Simulation summary

L12-ordered Fe3Pt
functional: DFT-LDA
volume of the unit cell: 47.43 Å³
number of formula units Z: 1

rhombohedral Ni2CeLaO6 (space group R32, rhombohedral)
functional: DFT (PBEsol)
unit cell volume (hexagonal axes, 30 atoms): 325.6 Å³
volume per atom: 10.85 Å³